| crystal | functional | remark | result |
|---|---|---|---|
| PtTeSe on PtSe2 | r²SCAN+rVV10 with HSE06 band edges | this method failed a lab check: barrier for holes | valence-band edge of PtSe₂ above that of PtTeSe -0.276 eV |
| 1L-WTe₂/1L-Mo₀.₅W₀.₅Te₂ | r²SCAN+rVV10 with HSE06 band edges | this method failed a lab check: barrier for holes | valence-band edge of Mo₀.₅W₀.₅Te₂ above that of WTe₂ -0.164 eV |
| 1L-AlOCl/1L-MoO₃ | r²SCAN+rVV10 with HSE06 band edges | this method failed a lab check: barrier for holes | valence-band edge of MoO₃ above that of AlOCl -0.735 eV |
| 1L-ZrNBr/1L-MoSi₂N₄ | r²SCAN+rVV10 with HSE06 band edges | this method failed a lab check: barrier for holes | valence-band edge of MoSi₂N₄ above that of ZrNBr 1.053 eV |
| PtSSe on phosphorene | r²SCAN+rVV10 with HSE06 band edges | this method failed a lab check: barrier for holes | valence-band edge of phosphorene above that of PtSSe 0.583 eV |
| WTeS on ZrSe2 | r²SCAN+rVV10 with HSE06 band edges | this method failed a lab check: barrier for holes | valence-band edge of ZrSe₂ above that of WTeS 0.0604 eV |
| 1L-MgAl₂Se₄/1L-BiITe | r²SCAN+rVV10 with HSE06 band edges | this method failed a lab check: barrier for holes | valence-band edge of BiITe above that of MgAl₂Se₄ -0.389 eV |
| 1L-TeO₂/1L-GaSe | r²SCAN+rVV10 with HSE06 band edges | this method failed a lab check: barrier for holes | valence-band edge of GaSe above that of TeO₂ 0.294 eV |
| 1L-Sb₂Te₂Se/1L-In2Se3-tet | r²SCAN+rVV10 with HSE06 band edges | this method failed a lab check: barrier for holes | valence-band edge of In₂Se₃-tet above that of Sb₂Te₂Se -0.196 eV |
| PbI2 on ZrNI | r²SCAN+rVV10 with HSE06 band edges | this method failed a lab check: barrier for holes | valence-band edge of ZrNI above that of PbI₂ 1.424 eV |
| 1L-BiOCl/1L-ZnPS₃ | r²SCAN+rVV10 with HSE06 band edges | this method failed a lab check: barrier for holes | valence-band edge of ZnPS₃ above that of BiOCl 1.42 eV |
| 1L-ZrNI/1L-ZrSSe | r²SCAN+rVV10 with HSE06 band edges | this method failed a lab check: barrier for holes | valence-band edge of ZrSSe above that of ZrNI -0.919 eV |
| MoTe2 on CdPSe3 | r²SCAN+rVV10 with HSE06 band edges | this method failed a lab check: barrier for holes | valence-band edge of CdPSe₃ above that of MoTe₂ -1.150 eV |
| WS2 on GeH | r²SCAN+rVV10 with HSE06 band edges | this method failed a lab check: barrier for holes | valence-band edge of GeH above that of WS₂ 0.748 eV |
| 1L-GeS/1L-SnS | r²SCAN+rVV10 with HSE06 band edges | this method failed a lab check: barrier for holes | valence-band edge of SnS above that of GeS 0.351 eV |
| GaS on SnSe2 | r²SCAN+rVV10 with HSE06 band edges | this method failed a lab check: barrier for holes | valence-band edge of SnSe₂ above that of GaS 0.324 eV |